Simulation summary

- Na5HF4 (R-3m): r2SCAN shifted to the HSE06 gap lowest photon energy with direct absorption coefficient α_dir ≥ 1 μm⁻¹ 6.56 eV, theoretical onset–gap separation (E_onset − E_gap) 1.72 eV, lowest photon energy with direct absorption coefficient α_dir ≥ 10 μm⁻¹ 6.56 eV, optical absorption coefficient for vertical transitions at a wavelength of 589 nm 0.00 per μm, ideal solar cell efficiency η (thickness L = 0.5 μm, direct absorption) 0.0 %